DFT results

DFT (r2SCAN) run on AuPt2Si4 (No. 166) finished: permittivity at 633 nm (ε1) = -3.1, permittivity at 633 nm (ε2) = 18
r2SCAN+rVV10 run on AgBa2Te4 (No. 115) finished: permittivity at 633 nm (ε1) = 0.69, permittivity at 633 nm (ε2) = 0.69
DFT (r2SCAN) run on YZrZn10 (Pmmm) finished: permittivity at 633 nm (ε1) = 5.7, permittivity at 633 nm (ε2) = 21
DFT (r2SCAN) run on NiRh2Sc4Zn (No. 166) finished: permittivity at 633 nm (ε1) = -2.5, permittivity at 633 nm (ε2) = 7.6
DFT (r2SCAN) run on CdHoNi4 (No. 216) finished: permittivity at 633 nm (ε1) = -12, permittivity at 633 nm (ε2) = 19
DFT (r2SCAN) run on La2Ru3 (No. 64) finished: permittivity at 633 nm (ε1) = 4.8, permittivity at 633 nm (ε2) = 28
DFT (r2SCAN) run on GaVZn (No. 129) finished: permittivity at 633 nm (ε1) = 7.2, permittivity at 633 nm (ε2) = 34
DFT (r2SCAN) run on Co2H6PaV (No. 166) finished: permittivity at 633 nm (ε1) = 8.8, permittivity at 633 nm (ε2) = 16